We ran r²SCAN+D3(BJ)-ATM on TiNb2Cd (P42/mmc) and found that its unit cell volume (8 atoms) is 143.8 Å³.
When monoclinic Ca4Se2BrCl3 (No. 8) is calculated with r²SCAN, the unit cell volume is 571.2 Å³ and the number of formula units Z is 2.
We ran r²SCAN+rVV10 on monoclinic CdP8Te (No. 7) and found that its unit cell volume is 952.8 Å³, its number of formula units Z is 4 and its volume per atom is 23.82 Å³.
When GaSb3P3As (Pm) is calculated with PET-OMat-S (machine-learned potential), the unit cell volume (8 atoms) is 188.8 Å³.
When tetragonal Nb2Rh2BiSb (No. 115) is calculated with GGA-PBEsol, the unit cell volume is 119.5 Å³ and the number of atoms in the cell is 6.
We ran GGA-PBEsol on rock-salt TiC (Fm-3m) and found that its unit cell volume (8 atoms) is 79.14 Å³.
We ran LDA on orthorhombic FeAlGa (No. 43) and found that its unit cell volume is 295.3 Å³, its number of atoms in the cell is 24 and its volume per atom is 12.31 Å³.
When rhombohedral Fe3NiBeSi3 (No. 146) is calculated with r²SCAN, the unit cell volume (hexagonal axes, 24 atoms) is 255.6 Å³.